First-principles data

When a neutral F interstitial in F6 Os1 Rb2 in No. 225 (supercell size: 36 atoms) is calculated with HSEsol, the total spin moment per cell is 7 μ_B and the maximum atom-resolved spin moment is 1.217 μ_B.
When Ag2 Se1 Si1 Te3 Zn1 in No. 8 is calculated with PET-MAD-S 1.6+D3(BJ) (machine-learned potential), the ΔEf is -0.24 eV per atom.
When holes in Mg6HfO8 in Fm-3m is calculated with r2SCAN+SOC, the (S²σ/τ)_max at room temperature is 26 ×10¹⁰ W/(m K² s), the (S²σ/τ)_max at T = 600 K is 34 ×10¹⁰ W/(m K² s) and the (S²σ/τ)_max at T = 900 K is 37 ×10¹⁰ W/(m K² s).
We ran DFT (r2SCAN) on Al2 Au12 Ca5 in No. 12 and found that its nearest-neighbour bond length d(Au–Al) is 2.63 Å, its closest Au–Au contact distance is 2.75 Å and its nearest-neighbour bond length d(Ca–Au) is 2.97 Å.